Calculated properties

Formula; Space group; Case; Theory; Remark; Result
Sc₅SbSe₄; Immm, No. 71; -; r²SCAN; -; "absorption cross section per unit volume of a small sphere in water from 400 to 700 nm 20 μm²/μm³; absorption cross section per unit volume of a small sphere in water from 700 to 1350 nm 20 μm²/μm³"
PuCr₂Tl₃Se₆; C2/m, No. 12; -; r2SCAN+rVV10; -; magnetic moment 0.92 μB per atom
Pt₂RhBa₈Sb; P2/m, No. 10; -; r²SCAN; -; "principal component of the electric field gradient at the rhodium site -3.89 ×10²¹ V/m²; EFG asymmetry parameter η at the Rh site 0.76; principal component of the electric field gradient at the antimony site -11.0 ×10²¹ V/m²; EFG asymmetry parameter η at the Sb site 1; magnitude of e²qQ/h at the Sb site 145 MHz; highest Sb NQR frequency 38.4 MHz"
La2RhIr3Sb4; P-4m2; -; r²SCAN; -; "Ir 5d orbital occupancy per atom 8.2; occupied Ir 5d band centre relative to E_F -3.02 eV; Sb 5s orbital occupancy per atom 1.5; occupied Sb 5s band centre relative to E_F -10.44 eV; Sb 5p orbital occupancy per atom 3.3; occupied Sb 5p band centre relative to E_F -4.22 eV"
τ-MnAl; P4/mmm; (001) surface, ending in Al over Mn; r²SCAN; -; WF 4.34 eV
Co₃Cu₃Se₈; R3̄m, No. 166; -; r²SCAN; metallic, and in good metals electrons carry most of the heat; "ratio of bulk modulus to shear modulus 2.90; longitudinal sound velocity 4.59 km/s; transverse speed of sound 2.23 km/s; Debye velocity 2.50 km/s; Debye temperature θ_D 284 K; minimum phonon thermal conductivity 0.73 W m⁻¹ K⁻¹"
Al₃CuPd₄; P4/mmm, No. 123; -; r²SCAN; -; "modulus of rigidity (G) 49.5 GPa; Young's modulus 135 GPa; ν 0.37; crystal density 8.51 g cm⁻³; incompressibility K 171 GPa; elastic anisotropy (universal index) 3.9"
Al₉Ga₂Ca₃; Immm, No. 71; -; r²SCAN; -; "average net Bader charge per Ca atom 1.31 e; average net Bader charge per Ga atom -1.13 e; average net Bader charge per Al atom -0.19 e"